Simulation summary

B3LYP predicts that rhombohedral Zn8In7BiP8S8 [R3m] has a volume of the conventional unit cell (hexagonal axes, Z = 3) of 2351 Å³ and a volume per atom of 24.49 Å³.
HSE06 gives orthorhombic Ba2CdP2 [Ibam] a unit-cell volume of 613.0 Å³ and a number of atoms in the cell of 20.
HSE06 gives tetragonal Li5AgAs2 [I-42d] a unit-cell volume of 471.7 Å³, a number of atoms in the cell of 32 and a volume per atom of 14.74 Å³.
r2SCAN predicts that γ-HMnO2 [P21/c] has a unit cell volume (16 atoms) of 134.4 Å³ and a volume per atom of 8.399 Å³.
PBE gives orthorhombic ordered ZnSe0.5Te0.5 [Amm2] a unit cell volume of 188.5 Å³ and a number of atoms in the cell of 8.
PBEsol gives Sr2InTaO6 [C2/m] a unit-cell volume of 267.6 Å³ and a number of atoms in the cell of 20.
r2SCAN+rVV10 predicts that rhombohedral InCl3 [R-3c] has a conventional cell volume (hexagonal axes, Z = 6) of 577.4 Å³ and a volume per atom of 24.06 Å³.
PET-OMAD-S (machine-learned potential) gives triclinic Na2HgGeTeSSe2 [P1] a unit cell volume of 213.6 Å³ and a number of atoms in the cell of 8.
r2SCAN gives monoclinic Lu2Sc2SiBiTe2 [C2/m] a cell volume of 415.4 Å³ and a number of formula units Z of 2.
MACE-MPA-0 (machine-learned potential) gives rhombohedral ZrC [R3m] a volume of the unit cell (hexagonal axes, 42 atoms) of 678.6 Å³.
r2SCAN gives Al2CO [I-42d] a cell volume V (16 atoms) of 178.7 Å³ and a volume per atom of 11.17 Å³.
r2SCAN gives monoclinic ordered Hf2.5Zr0.5S4 [Cm] a cell volume V (28 atoms) of 543.5 Å³ and a volume per atom of 19.41 Å³.
r2SCAN+rVV10 gives Mg3ZnSe4 [Cmmm] a volume of the unit cell of 317.6 Å³ and a number of atoms in the cell of 16.
PET-OMat-S (machine-learned potential) predicts that AuAg2Te2 [C2/m] has a cell volume V of 506.6 Å³, a number of atoms in the cell of 20 and a volume per atom of 25.33 Å³.
r2SCAN gives rhombohedral Ta12V [R-3m] a cell volume (hexagonal axes, Z = 3) of 708.2 Å³ and a volume per atom of 18.16 Å³.
BEEF-vdW predicts that tetragonal CaCo2SiGa [I4mm] has a unit cell volume of 160.6 Å³ and a number of formula units Z of 2.
BLYP predicts that Sc5AsTe4 [Immm] has a unit-cell volume (Z = 2) of 523.3 Å³ and a volume per atom of 26.17 Å³.
r2SCAN gives tetragonal Ru2PtCuAl2 [P4/mmm] a volume of the unit cell of 80.37 Å³ and a number of atoms in the cell of 6.
r2SCAN gives rhombohedral RbGa7 [R-3m] a unit-cell volume (hexagonal axes) of 1079 Å³, a number of atoms in the cell of 48 and a volume per atom of 22.48 Å³.
r2SCAN gives monoclinic Pr2Co2Al [C2/c] a volume of the conventional unit cell of 414.2 Å³ and a number of formula units Z of 4.
r2SCAN gives monoclinic NbMo4WCN5 [Pm] a volume of the unit cell of 123.1 Å³ and a number of atoms in the cell of 12.
PBEsol gives tetragonal Sr2SeS [P4/mmm] a cell volume of 113.2 Å³, a number of formula units Z of 1 and a volume per atom of 28.30 Å³.
PET-OMat-S (machine-learned potential) predicts that CaMgNb2B8 [Immm] has a unit cell volume (Z = 2) of 241.6 Å³ and a volume per atom of 10.07 Å³.
r2SCAN gives monoclinic NbMoRu3Co3 [Pm] a volume of the unit cell of 103.2 Å³ and a number of formula units Z of 1.
N12 gives tetragonal ordered Nb2.5Ta0.5W2 [P4/mmm] a cell volume V (10 atoms) of 168.1 Å³.
r2SCAN predicts that cubic La2PdCu [Fm-3m] has a cell volume V (Z = 4) of 392.9 Å³.
r2SCAN gives trigonal ordered Sn0.3125Ge0.625Si0.0625 [P3m1] a volume of the unit cell of 421.3 Å³ and a number of atoms in the cell of 16.
PET-OMat-S (machine-learned potential) gives Mn2Fe3Ge [P63/mmc] a conventional cell volume of 154.4 Å³, a number of atoms in the cell of 12 and a volume per atom of 12.87 Å³.
PET-MAD-S 1.6 (machine-learned potential) gives cubic K2WAgBr6 [Fm-3m] a cell volume (40 atoms) of 1242 Å³.
r2SCAN predicts that monoclinic InGeTe3 [P21/m] has a unit cell volume of 318.9 Å³ and a number of formula units Z of 2.
MACE-MPA-0 (machine-learned potential) gives tetragonal KYNb2O6 [I-42m] a conventional cell volume (20 atoms) of 258.7 Å³ and a volume per atom of 12.93 Å³.
r2SCAN gives Cs4(O2)6Cl [Im-3] a unit cell volume of 766.4 Å³, a number of atoms in the cell of 34 and a volume per atom of 22.54 Å³.